Calculated properties

At the r2SCAN level, cubic CaMgPt₄ (F4̄3m) shows an imaginary part of the interband dielectric function at 0.5 eV of 80, an imaginary part of the interband dielectric function at 0.75 eV of 48, an imaginary part of the interband dielectric function at 1 eV of 40, an imaginary part of the interband dielectric function at 1.25 eV of 28, an imaginary part of the interband dielectric function at 1.5 eV of 19 and an imaginary part of the interband dielectric function at 2 eV of 16. According to r²SCAN+rVV10, orthorhombic Ba₂MgSb₂ (Ibam) has an average Ba Bader charge of 1.31 e, an average Mg Bader charge of 1.51 e and an average Sb Bader charge of -2.06 e.